Computed values

HgSn3SbAs (No. 11) / isotropic Eliashberg theory in r2SCAN / superconducting temperature by isotropic Eliashberg theory 5.0 K
Sn4AsSe3 (Pm-3m), spin-orbit: if heavy / Eliashberg theory (on r2SCAN's linear response, with PBEsol's spin-orbit correction) / superconducting temperature by isotropic Eliashberg theory 8.1 K / superconducting temperature by anisotropic Eliashberg theory in r2SCAN, with any correction for spin-orbit coupling 8.3 K / electron-phonon coupling λ 1.32 / logarithmic mean energy of the phonons that couple in r2SCAN, with any correction for spin-orbit coupling 7.5 meV / Sommerfeld coefficient γ in r2SCAN, with any correction for spin-orbit coupling 18.96 mJ/(mol K²) / London penetration depth without defects in r2SCAN, with any correction for spin-orbit coupling 89 nm
Sc2Tc3Ni (No. 166), spin-orbit: if heavy / isotropic Eliashberg theory in r2SCAN / superconducting temperature by isotropic Eliashberg theory 2.1 K
Zr2Nb5Pb (P4/mmm) / isotropic Eliashberg theory in r2SCAN / superconducting temperature by isotropic Eliashberg theory 8.7 K
LaZn10Al (No. 141) / isotropic Eliashberg theory in r2SCAN / superconducting temperature by isotropic Eliashberg theory 0.4 K
HfNb6Mo5 (No. 156) / isotropic Eliashberg theory in r2SCAN / superconducting temperature by isotropic Eliashberg theory 3.7 K
Mo2Tc (No. 131) / isotropic Eliashberg theory in r2SCAN / superconducting temperature by isotropic Eliashberg theory 16.2 K
Ti7NbN8 (No. 225) / isotropic Eliashberg theory in r2SCAN / superconducting temperature by isotropic Eliashberg theory 18.3 K